Calculated properties

Q: What does r2SCAN give for GaAlN₂ [No. 156] (P3m1-ordered, unlike-pair fraction 50%)?
A: The ΔE relative to the P3m1 ordered structure (25% unlike pairs) is 0.852 meV per atom.